rev-vdW-DF2 gives orthorhombic Ga3Ir3Ti2HfMg3 [Imm2, orthorhombic] (remark: doubtful: it includes the strain energy of another functional's geometry) a heat of formation of -0.5 eV per atom.

MACE-MPA-0 (machine-learned potential) predicts that tetragonal Ru4Ca2Sr2SiGe3 [I4mm, tetragonal] (+2.4% biaxial strain in the (001) plane, other dimensions held) has a minimum optical phonon frequency ω_min at the Γ point (imaginary modes negative) of 83.55 cm-1.

phonons at Γ and the response to a field (r2SCAN+U) predicts that tetragonal calcium tungstate [I41/a, tetragonal] has a low-frequency dielectric constant used as input to AMSET of 10.5 and an effective polar optical phonon energy of 56 meV.

r2SCAN predicts that tetragonal intermetallic Y5Al [P4/mmm, tetragonal] has a maximum integrated spin magnetization within an atomic sphere of 0.62 Bohr magnetons.

r2SCAN gives hexagonal Ir6SrSiAs3 [P-6m2, hexagonal] a CIE L* of 76, an a* (CIELAB colour) of -3, a CIELAB b* (+ yellow, − blue) of 0.00 and a CIE 1976 a,b chroma of 3.

r2SCAN gives the (02-21) surface of BaPbScTaO6 [R3m] (remark: perhaps lowered by a distortion) a surface energy per unit area of 1.2 J/m^2.

r2SCAN gives amorphous Fe73W5B22 (remark: a learned potential made the glass) a density of 8.17 g/cm^3.

r2SCAN gives Mg3Ag2In3 [R32] a NN Mg–In separation of 2.81 angstrom and a NN Ag–In separation of 2.94 angstrom.